Calculated properties

Within r2SCAN meta-GGA, La6IrSn2 (space group P-62m) is found to have an E$_{hull}$ of 55 meV/atom, an atomization energy per atom of 4.84 eV/atom, a density of states at the Fermi level of 1.03 per eV per atom, an unrenormalised electronic heat capacity coefficient of 21.87 mJ/(mol K²), a density ρ of 7.33 g/cm³ and a DFT+SOC formation energy of -0.700 eV/atom. MgZrPd$_2$ (space group Fm-3m) was studied in r2SCAN meta-GGA, where its E$_{hull}$ equals 0.0 meV/atom, its atomization energy per atom equals 4.60 eV/atom, its density of states at the Fermi level equals 0.59 per eV per atom, its unrenormalised electronic heat capacity coefficient equals 5.56 mJ/(mol K²) and its density ρ equals 7.88 g/cm³. Fe (space group R-3m) was studied in r2SCAN meta-GGA, where its E$_{hull}$ equals 145 meV/atom, its atomization energy per atom equals 4.52 eV/atom, its density of states at the Fermi level equals 0.92 per eV per atom, its unrenormalised electronic heat capacity coefficient equals 2.16 mJ/(mol K²) and its density ρ equals 7.63 g/cm³. In experiments on Fe (Im-3m), the cohesive energy is 406 kJ/mol (enthalpy of atomisation). In experiments on Fe (cubic), the density is 7.9 g/cm³. In experiments on Fe (α, Im-3m), the Sommerfeld coefficient is 4.76 mJ/(mol K²) (corrected for lattice and spin-wave terms, low-temperature calorimetry). Within r2SCAN meta-GGA, YMgPd$_4$Ga$_2$ (space group R-3m) is found to have an E$_{hull}$ of 59 meV/atom, an atomization energy per atom of 4.25 eV/atom, a density of states at the Fermi level of 0.38 per eV per atom, an unrenormalised electronic heat capacity coefficient of 7.12 mJ/(mol K²) and a density ρ of 8.43 g/cm³. SrAu$_5$ (space group F-43m) was studied in r2SCAN meta-GGA, where its E$_{hull}$ equals 29 meV/atom, its atomization energy per atom equals 3.61 eV/atom, its density of states at the Fermi level equals 0.25 per eV per atom, its unrenormalised electronic heat capacity coefficient equals 3.54 mJ/(mol K²), its density ρ equals 14.48 g/cm³ and its DFT+SOC formation energy equals -0.447 eV/atom. Within r2SCAN meta-GGA, Ba2Ir3PdSn4 (space group P-4m2) is found to have an E$_{hull}$ of 20 meV/atom, an atomization energy per atom of 4.80 eV/atom, a density of states at the Fermi level of 0.67 per eV per atom, an unrenormalised electronic heat capacity coefficient of 15.7 mJ/(mol K²), a density ρ of 10.06 g/cm³ and a DFT+SOC formation energy of -0.534 eV/atom. Within r2SCAN meta-GGA, TaAuAl (space group P4/nmm) is found to have an E$_{hull}$ of 86 meV/atom, an atomization energy per atom of 5.25 eV/atom, a density of states at the Fermi level of 0.44 per eV per atom, an unrenormalised electronic heat capacity coefficient of 3.12 mJ/(mol K²), a density ρ of 13.13 g/cm³ and a DFT+SOC formation energy of -0.270 eV/atom. Zr2BiAs (space group R3m) was studied in r2SCAN meta-GGA, where its E$_{hull}$ equals 46 meV/atom, its atomization energy per atom equals 5.06 eV/atom, its density of states at the Fermi level equals 0.09 per eV per atom, its unrenormalised electronic heat capacity coefficient equals 0.84 mJ/(mol K²), its density ρ equals 8.37 g/cm³ and its DFT+SOC formation energy equals -0.910 eV/atom. Within r2SCAN meta-GGA, Ho5Si3C (space group P63/mcm) is found to have an E$_{hull}$ of 33 meV/atom, a density of states at the Fermi level of 0.70 per eV per atom, an unrenormalised electronic heat capacity coefficient of 14.94 mJ/(mol K²) and a density ρ of 7.87 g/cm³. Within r2SCAN meta-GGA, LaScAu$_4$Al$_2$ (space group R-3m) is found to have an E$_{hull}$ of 101 meV/atom, an atomization energy per atom of 4.35 eV/atom, a density of states at the Fermi level of 0.49 per eV per atom, an unrenormalised electronic heat capacity coefficient of 9.20 mJ/(mol K²), a density ρ of 10.6 g/cm³ and a DFT+SOC formation energy of -0.772 eV/atom. ScSi$_2$ (space group Cmcm) was studied in r2SCAN meta-GGA, where its E$_{hull}$ equals 73 meV/atom, its atomization energy per atom equals 4.96 eV/atom, its density of states at the Fermi level equals 0.35 per eV per atom, its unrenormalised electronic heat capacity coefficient equals 2.46 mJ/(mol K²) and its density ρ equals 3.32 g/cm³. SrCaAgAu (space group F-43m) was studied in r2SCAN meta-GGA, where its E$_{hull}$ equals 74 meV/atom, its atomization energy per atom equals 3.05 eV/atom, its density of states at the Fermi level equals 0.69 per eV per atom, its unrenormalised electronic heat capacity coefficient equals 6.56 mJ/(mol K²), its density ρ equals 6.83 g/cm³ and its DFT+SOC formation energy equals -0.507 eV/atom. Within r2SCAN meta-GGA, VGe$_2$ (space group I4/mcm) is found to have an E$_{hull}$ of 157 meV/atom, an atomization energy per atom of 4.21 eV/atom, a density of states at the Fermi level of 0.52 per eV per atom, an unrenormalised electronic heat capacity coefficient of 3.66 mJ/(mol K²) and a density ρ of 6.80 g/cm³. Within r2SCAN meta-GGA, Ag$_2$Au$_2$Ga$_3$ (space group C2/m) is found to have an E$_{hull}$ of 83 meV/atom, an atomization energy per atom of 3.09 eV/atom, a density of states at the Fermi level of 0.24 per eV per atom, an unrenormalised electronic heat capacity coefficient of 3.99 mJ/(mol K²), a density ρ of 10.62 g/cm³ and a DFT+SOC formation energy of -0.092 eV/atom. Within r2SCAN meta-GGA, Sc2Pd3Au4 (space group C2/m) is found to have an E$_{hull}$ of 38 meV/atom, an atomization energy per atom of 4.49 eV/atom, a density of states at the Fermi level of 0.47 per eV per atom, an unrenormalised electronic heat capacity coefficient of 9.90 mJ/(mol K²), a density ρ of 13.09 g/cm³ and a DFT+SOC formation energy of -0.717 eV/atom. Within r2SCAN meta-GGA, Mg$_2$Fe$_3$Ge$_4$ (space group Fmmm) is found to have an E$_{hull}$ of 153 meV/atom, an atomization energy per atom of 3.66 eV/atom, a density of states at the Fermi level of 0.45 per eV per atom, an unrenormalised electronic heat capacity coefficient of 9.54 mJ/(mol K²) and a density ρ of 5.95 g/cm³. Within r2SCAN meta-GGA, LaRuGe (space group P4/nmm) is found to have an E$_{hull}$ of 0.0 meV/atom, an atomization energy per atom of 5.45 eV/atom, a density of states at the Fermi level of 0.81 per eV per atom, an unrenormalised electronic heat capacity coefficient of 5.73 mJ/(mol K²) and a density ρ of 7.80 g/cm³. VSe$_3$ (space group P2$_1$/m) was studied in r²SCAN+rVV10, where its E$_{hull}$ equals 48 meV/atom, its atomization energy per atom equals 3.86 eV/atom, its density of states at the Fermi level equals 0.21 per eV per atom, its unrenormalised electronic heat capacity coefficient equals 1.92 mJ/(mol K²) and its density ρ equals 5.48 g/cm³. Y2AgC (space group P21/m) was studied in r2SCAN meta-GGA, where its E$_{hull}$ equals 57 meV/atom, its atomization energy per atom equals 5.01 eV/atom, its density of states at the Fermi level equals 0.50 per eV per atom, its unrenormalised electronic heat capacity coefficient equals 4.72 mJ/(mol K²) and its density ρ equals 5.83 g/cm³. Ni$_{13}$Al$_2$ (space group P-1) was studied in r2SCAN meta-GGA, where its E$_{hull}$ equals 47 meV/atom, its atomization energy per atom equals 4.69 eV/atom, its density of states at the Fermi level equals 0.99 per eV per atom, its unrenormalised electronic heat capacity coefficient equals 35.0 mJ/(mol K²) and its density ρ equals 8.39 g/cm³. Within r2SCAN meta-GGA, ScAlGe (space group Cmcm) is found to have an E$_{hull}$ of 0.0 meV/atom, an atomization energy per atom of 4.47 eV/atom, a density of states at the Fermi level of 0.31 per eV per atom, an unrenormalised electronic heat capacity coefficient of 2.19 mJ/(mol K²) and a density ρ of 4.48 g/cm³. Within r2SCAN meta-GGA, ScIrPtZn (space group F-43m) is found to have an E$_{hull}$ of 53 meV/atom, an atomization energy per atom of 5.42 eV/atom, a density of states at the Fermi level of 0.25 per eV per atom, an unrenormalised electronic heat capacity coefficient of 2.32 mJ/(mol K²), a density ρ of 13.51 g/cm³ and a DFT+SOC formation energy of -0.819 eV/atom. Ta$_2$Fe$_3$Ir (space group P6$_3$/mmc) was studied in r2SCAN meta-GGA, where its E$_{hull}$ equals 51 meV/atom, its atomization energy per atom equals 6.41 eV/atom, its density of states at the Fermi level equals 0.82 per eV per atom, its unrenormalised electronic heat capacity coefficient equals 11.58 mJ/(mol K²), its density ρ equals 14.16 g/cm³ and its DFT+SOC formation energy equals -0.252 eV/atom. Within r2SCAN meta-GGA, ScZr$_{14}$Ti (space group Amm2) is found to have an E$_{hull}$ of 76 meV/atom, an atomization energy per atom of 5.46 eV/atom, a density of states at the Fermi level of 1.18 per eV per atom, an unrenormalised electronic heat capacity coefficient of 44.5 mJ/(mol K²) and a density ρ of 6.16 g/cm³.